r2SCAN+rVV10 gives CuInSe2 [No. 121] an rms thermal displacement of Cu atoms parallel to c at 298 K of 0.176 angstrom, an rms vibrational amplitude of copper in a direction perpendicular to c at 298 K of 0.169 angstrom, an rms thermal displacement of In atoms parallel to c at 298 K of 0.160 angstrom, an rms vibrational amplitude of indium in a direction perpendicular to c at 298 K of 0.130 angstrom, an rms thermal displacement of Se atoms parallel to c at 298 K of 0.145 angstrom and an rms vibrational amplitude of selenium in a direction perpendicular to c at 298 K of 0.137 angstrom.
DFT-r2SCAN predicts that La4VOSe6 [No. 186] has an rms thermal displacement of Se atoms parallel to c at 298 K of 0.099 angstrom and an rms vibrational amplitude of selenium in a direction perpendicular to c at 298 K of 0.105 angstrom.
DFT-r2SCAN gives Zn3Sn2O7 [No. 36] a u_rms(O) along a at 298 K of 0.089 angstrom, an O rms displacement from equilibrium along b, ⟨u_b²⟩^(1/2), at 298 K of 0.079 angstrom and an rms thermal displacement of O atoms parallel to c at 298 K of 0.081 angstrom.
r2SCAN+rVV10 predicts that Rb2MnCrS4 [No. 70] has a u_rms(Cr) along a at 298 K of 0.098 angstrom, a Cr rms displacement from equilibrium along b, ⟨u_b²⟩^(1/2), at 298 K of 0.125 angstrom, an rms thermal displacement of Cr atoms parallel to c at 298 K of 0.131 angstrom, a u_rms(S) along a at 298 K of 0.122 angstrom, a S rms displacement from equilibrium along b, ⟨u_b²⟩^(1/2), at 298 K of 0.152 angstrom and an rms thermal displacement of S atoms parallel to c at 298 K of 0.153 angstrom.